Computed values

A disordered solid solution of (BaxSr1−x)2In2O5 (x = 0.643) (Ima2) was studied in r2SCAN, where its alloy mixing energy E_mix equals 2.7 meV/atom, its interaction parameter of mixing Ω_mix equals 0.054 eV per shared site, its mass density equals 6.13 g/cm^3 and its V/V_Vegard − 1 equals 0.1 %.
Within r2SCAN, a random alloy of Ge0.927C0.073 (Fd-3m) is found to have an alloy mixing energy E_mix of 163.1 meV/atom, an interaction parameter of mixing Ω_mix of 2.419 eV per shared site, a mass density of 5.37 g/cm^3 and a V/V_Vegard − 1 of 0.4 %.
A random solid solution of Cu₂Cd₀.₂₅Zn₀.₇₅GeSe₄ (I4̄2m, No. 121) was studied in r2SCAN, where its alloy mixing energy E_mix equals 1.2 meV/atom, its interaction parameter of mixing Ω_mix equals 0.052 eV per shared site, its mass density equals 5.57 g/cm^3 and its V/V_Vegard − 1 equals 0.0 %.
Within r2SCAN, a random alloy of Ti0.25Zr0.75B2 (P6/mmm) is found to have an alloy mixing energy E_mix of 30.6 meV/atom, an interaction parameter of mixing Ω_mix of 0.490 eV per shared site, a mass density of 5.71 g/cm^3 and a V/V_Vegard − 1 of 0.6 %.
Within r2SCAN, a random alloy of Ta0.222Nb0.778Si2 (P6222) is found to have an alloy mixing energy E_mix of -0.7 meV/atom, an interaction parameter of mixing Ω_mix of -0.012 eV per shared site, a mass density of 6.43 g/cm^3 and a V/V_Vegard − 1 of 0.0 %.
A random solid solution of TaIr₁.₅Co₁.₅ (Pm3̄m, No. 221) was studied in r2SCAN, where its alloy mixing energy E_mix equals 16.8 meV/atom, its interaction parameter of mixing Ω_mix equals 0.090 eV per shared site, its net spin magnetic moment per atom equals 0.33 μ_B/atom, its mass density equals 17.04 g/cm^3 and its V/V_Vegard − 1 equals 2.4 %.
A random solid solution of Cr₀.₇₅Mo₀.₂₅ (Im3̄m, No. 229) was studied in r2SCAN, where its alloy mixing energy E_mix equals 91.0 meV/atom, its interaction parameter of mixing Ω_mix equals 0.485 eV per shared site, its mass density equals 7.66 g/cm^3 and its V/V_Vegard − 1 equals 0.3 %.
Within r2SCAN+rVV10, a random solid solution of CuGa(Te₀.₇₅S₀.₂₅)₂ (I4̄2d, No. 122) is found to have an alloy mixing energy E_mix of 37.4 meV/atom, an interaction parameter of mixing Ω_mix of 0.399 eV per shared site, a mass density of 5.76 g/cm^3 and a V/V_Vegard − 1 of 0.0 %.
A random solid solution of ScCo₀.₂₅Pt₀.₇₅Si (Pnma, No. 62) was studied in r2SCAN, where its alloy mixing energy E_mix equals 17.2 meV/atom, its interaction parameter of mixing Ω_mix equals 0.275 eV per shared site, its mass density equals 8.05 g/cm^3 and its V/V_Vegard − 1 equals 0.4 %.
A random solid solution of La₀.₁₂₅Y₀.₈₇₅VO₄ (I4₁/amd, No. 141) was studied in r2SCAN, where its alloy mixing energy E_mix equals 4.6 meV/atom, its interaction parameter of mixing Ω_mix equals 0.254 eV per shared site, its mass density equals 4.29 g/cm^3 and its V/V_Vegard − 1 equals 0.0 %.
Within r2SCAN, a random solid solution of SrZr₀.₅Sn₀.₅O₃ (I4/mcm, No. 140) (remark: The cell didn't keep the structure that is given, since the atoms of one kind of site moved 0.34 Å together, so its values are those of a distorted form) is found to have an alloy mixing energy E_mix of -12.6 meV/atom, an interaction parameter of mixing Ω_mix of -0.252 eV per shared site, a mass density of 5.88 g/cm^3 and a V/V_Vegard − 1 of 0.1 %.
Within r2SCAN, a random alloy of Mn0.5Zn0.5Ni (Pm-3m) is found to have an alloy mixing energy E_mix of 7.9 meV/atom, an interaction parameter of mixing Ω_mix of 0.063 eV per shared site, a net spin magnetic moment per atom of 1.25 μ_B/atom, a mass density of 8.25 g/cm^3 and a V/V_Vegard − 1 of -0.5 %.
Within r2SCAN, a random solid solution of Rh₀.₅Hf₀.₅Sn (P2₁3, No. 198) (remark: The cell didn't keep the structure that is given, since its atoms moved up to 1.2 Å from their sites and it was strained by 5%, so its values are those of a distorted form) is found to have an alloy mixing energy E_mix of 34.0 meV/atom, an interaction parameter of mixing Ω_mix of 0.272 eV per shared site, a mass density of 10.48 g/cm^3 and a V/V_Vegard − 1 of 4.9 %.
A random solid solution of Ge₀.₃₃₃Si₂.₆₆₇N₄ (P6₃/m, No. 176) was studied in r2SCAN, where its alloy mixing energy E_mix equals 3.5 meV/atom, its interaction parameter of mixing Ω_mix equals 0.083 eV per shared site, its mass density equals 3.47 g/cm^3 and its V/V_Vegard − 1 equals -0.1 %.
Within r2SCAN+rVV10, a random solid solution of W(S₀.₇₄₂₅Te₀.₂₅₇₅)₂ (R3m, No. 160) is found to have an alloy mixing energy E_mix of 27.4 meV/atom, an interaction parameter of mixing Ω_mix of 0.215 eV per shared site, a mass density of 7.94 g/cm^3 and a V/V_Vegard − 1 of 3.9 %.
Within r2SCAN, a random solid solution of (In₀.₃₇₅Gd₀.₆₂₅)₂O₃ (Ia3̄, No. 206) is found to have an alloy mixing energy E_mix of 45.8 meV/atom, an interaction parameter of mixing Ω_mix of 0.489 eV per shared site, a mass density of 7.44 g/cm^3 and a V/V_Vegard − 1 of 0.3 %.
Within r2SCAN, a random solid solution of NbTaFeP (Nb content 75%) (Pnma, No. 62) is found to have an alloy mixing energy E_mix of -0.5 meV/atom, an interaction parameter of mixing Ω_mix of -0.009 eV per shared site, a mass density of 8.91 g/cm^3 and a V/V_Vegard − 1 of 0.0 %.
A random solid solution of (Co₀.₂₅Ru₀.₇₅)₂MnSn (Fm3̄m, No. 225) was studied in r2SCAN, where its alloy mixing energy E_mix equals 17.4 meV/atom, its interaction parameter of mixing Ω_mix equals 0.186 eV per shared site, its mass density equals 10.02 g/cm^3 and its V/V_Vegard − 1 equals 1.5 %.
Within r2SCAN, a random solid solution of B₀.₉₆₉Mo₀.₀₃₁P (F4̄3m, No. 216) is found to have an alloy mixing energy E_mix of 54.6 meV/atom, an interaction parameter of mixing Ω_mix of 3.605 eV per shared site, a net spin magnetic moment per atom of 0.02 μ_B/atom, a mass density of 3.09 g/cm^3 and a V/V_Vegard − 1 of 0.3 %.
A random alloy of Cd0.875Sn0.125S (P63mc) was studied in r2SCAN+rVV10 (remark: The cell didn't keep the structure that is given, since its atoms moved up to 1.8 Å from their sites, so its values are those of a distorted form), where its alloy mixing energy E_mix equals 18.4 meV/atom, its interaction parameter of mixing Ω_mix equals 0.336 eV per shared site, its mass density equals 4.77 g/cm^3 and its V/V_Vegard − 1 equals -1.7 %.
A random solid solution of HfSe₁.₅S₁.₅ (P2₁/m, No. 11) was studied in r2SCAN+rVV10, where its alloy mixing energy E_mix equals 11.3 meV/atom, its interaction parameter of mixing Ω_mix equals 0.060 eV per shared site, its mass density equals 6.46 g/cm^3 and its V/V_Vegard − 1 equals 0.8 %.
A random alloy of CdS0.5Se0.5 (P63mc) was studied in r2SCAN+rVV10, where its alloy mixing energy E_mix equals 4.0 meV/atom, its interaction parameter of mixing Ω_mix equals 0.032 eV per shared site, its mass density equals 5.23 g/cm^3 and its V/V_Vegard − 1 equals -0.1 %.
A random solid solution of Nb₀.₅Y₀.₅B₂ (P6/mmm, No. 191) was studied in r2SCAN, where its alloy mixing energy E_mix equals -41.4 meV/atom, its interaction parameter of mixing Ω_mix equals -0.497 eV per shared site, its mass density equals 5.96 g/cm^3 and its V/V_Vegard − 1 equals -1.7 %.